Simulation summary

formula; symmetry; case; functional; result
F₄NiZn; I4̄; -; PBEsol+DMFT; "largest long-lived d-shell local moment in the paramagnetic state 1.932 μB; instantaneous d-shell moment (maximum over sites) 1.950 μB"
CoPt₂Zn; P4mm; -; PBEsol+DMFT; "largest long-lived d-shell local moment in the paramagnetic state 1.255 μB; instantaneous d-shell moment (maximum over sites) 1.697 μB; quasiparticle mass enhancement factor m*/mb 3.377"
CoNiRuV; Pmmm; -; PBEsol+DMFT; "largest long-lived d-shell local moment in the paramagnetic state 0.515 μB; instantaneous d-shell moment (maximum over sites) 1.853 μB; quasiparticle mass enhancement factor m*/mb 1.662"
BaNi; P63/mmc; -; PBEsol+DMFT; "largest long-lived d-shell local moment in the paramagnetic state 0.123 μB; instantaneous d-shell moment (maximum over sites) 0.899 μB; quasiparticle mass enhancement factor m*/mb 1.393"
CsCl-type RuTi; -; point defect Pb_Ru, Pb doping level: 25%; PBEsol+DMFT; "largest long-lived d-shell local moment in the paramagnetic state 0.162 μB; instantaneous d-shell moment (maximum over sites) 1.607 μB"
Co₂LaNSi; Cmcm; -; PBEsol+DMFT; "largest long-lived d-shell local moment in the paramagnetic state 0.316 μB; instantaneous d-shell moment (maximum over sites) 1.471 μB; quasiparticle mass enhancement factor m*/mb 1.499"
Mn2InAl; P4/mmm; -; PBEsol+DMFT; "largest long-lived d-shell local moment in the paramagnetic state 2.657 μB; instantaneous d-shell moment (maximum over sites) 3.026 μB"
CaF₅Pd; C2/c; point defect O_F (site 1 of 3), O doping level: 10%; PBEsol+DMFT; "largest long-lived d-shell local moment in the paramagnetic state 0.908 μB; instantaneous d-shell moment (maximum over sites) 1.247 μB"
Co₅Fe₄; I4/mmm; -; PBEsol+DMFT; "largest long-lived d-shell local moment in the paramagnetic state 2.231 μB; instantaneous d-shell moment (maximum over sites) 2.581 μB"
CHf₃N₃V; Pmmm; -; PBEsol+DMFT; "largest long-lived d-shell local moment in the paramagnetic state 2.274 μB; instantaneous d-shell moment (maximum over sites) 2.607 μB"
Ni₁₃Pd₃; P6̄m2; under an applied pressure of 5 GPa; PBEsol+DMFT; "largest long-lived d-shell local moment in the paramagnetic state 0.394 μB; instantaneous d-shell moment (maximum over sites) 1.045 μB; quasiparticle mass enhancement factor m*/mb 2.395"
BaO₈V₃; P2₁/m; -; PBEsol+DMFT; "largest long-lived d-shell local moment in the paramagnetic state 0.921 μB; instantaneous d-shell moment (maximum over sites) 1.595 μB"
Cr3Te4; C2/m; -; PBEsol+DMFT; "largest long-lived d-shell local moment in the paramagnetic state 3.581 μB; instantaneous d-shell moment (maximum over sites) 3.780 μB"
Cu₂GeMnS₄; I4̄2m; biaxially strained by +1% in the (001) plane; PBEsol+DMFT; "largest long-lived d-shell local moment in the paramagnetic state 4.766 μB; instantaneous d-shell moment (maximum over sites) 4.792 μB"
C54 TiSi2; Fddd; -; PBEsol+DMFT; "largest long-lived d-shell local moment in the paramagnetic state 0.043 μB; instantaneous d-shell moment (maximum over sites) 1.638 μB"
AlNiPdRh; F4̄3m; -; PBEsol+DMFT; "largest long-lived d-shell local moment in the paramagnetic state 0.718 μB; instantaneous d-shell moment (maximum over sites) 1.131 μB"